First-principles data

SrSnAs2 (space group I-42d, no. 122)
functional: HSE06+D3
ΔHf: -0.64 eV atom⁻¹

TiCdAl38Sb40 (space group P-4, no. 81)
functional: r²SCAN+rVV10
ΔHf: -0.21 eV atom⁻¹

LaGaSe2 (space group P21/m)
functional: PBEsol
ΔHf: -1.39 eV atom⁻¹

Fe5Co3Ni2 (space group C2/m, no. 12)
functional: MACE-MPA-0 (machine-learned potential)
ΔHf: 0.00 eV atom⁻¹

Li3FeV(PO4)2(OH)2 (space group P1, no. 1)
functional: r²SCAN+U
ΔHf: -2.26 eV atom⁻¹

Zr2InB2 (space group Cmmm, no. 65)
functional: HSE06
ΔHf: -0.76 eV atom⁻¹

VGa12 (space group Im-3, no. 204)
functional: TM
remark: doubtful: it includes the strain energy of another functional's geometry
ΔHf: -0.11 eV atom⁻¹

Fe5CoAl3Si3 (space group Imm2, no. 44)
functional: LDA
remark: doubtful: it includes the strain energy of another functional's geometry
ΔHf: -0.55 eV atom⁻¹

Rh5Pt4 (space group I4/mmm, no. 139)
functional: r2SCAN
ΔHf: -0.02 eV atom⁻¹

Sr3LaTi2O8 (space group P1, no. 1)
functional: r²SCAN+U
ΔHf: -3.40 eV atom⁻¹

Ni6AlSb (space group P4/mmm, no. 123)
functional: r2SCAN
ΔHf: -0.27 eV atom⁻¹

Sr7Ru4O19 (space group C2/m)
functional: r2SCAN
ΔHf: -2.11 eV atom⁻¹

NaCl-type InTe
functional: r²SCANh
ΔHf: -0.40 eV atom⁻¹
lab value: InTe (I4/mcm): formation enthalpy -17.2 kcal/mol, or -0.373 eV/atom (298 K)

Mn6Al5Si6 (space group Pmm2, no. 25)
functional: r²SCAN+rVV10
ΔHf: -0.21 eV atom⁻¹

TiPt2Se3S3 (space group R3, no. 146), 1 + 1 superlattice
functional: r²SCAN+D3(BJ)
ΔHf: -0.73 eV atom⁻¹

AuMgCuZn (space group F-43m, no. 216)
functional: SCAN+rVV10
remark: doubtful: it includes the strain energy of another functional's geometry
ΔHf: -0.30 eV atom⁻¹

TaPt3 (space group P21/m)
functional: HSEsol
ΔHf: -0.88 eV atom⁻¹

C8H24Cl2S2Sb2Sn (space group P21/c, no. 14)
functional: r²SCAN+rVV10
ΔHf: -0.21 eV atom⁻¹

BaZn2GeGa (space group I4mm, no. 107)
functional: PBEsol
ΔHf: -0.41 eV atom⁻¹

LuScIn (space group P4/nmm, no. 129)
functional: r2SCAN
ΔHf: -0.40 eV atom⁻¹

MoBO3 (space group P-62c)
functional: r2SCAN
ΔHf: -2.13 eV atom⁻¹

TlRhSe2 (space group R-3m, no. 166)
functional: r2SCAN
ΔHf: -0.47 eV atom⁻¹

LaCu2 (space group P6/mmm, no. 191)
functional: r²SCAN+rVV10
ΔHf: -0.17 eV atom⁻¹

CuAgPb2N2O2 (space group Pm)
functional: r2SCAN
ΔHf: 0.14 eV atom⁻¹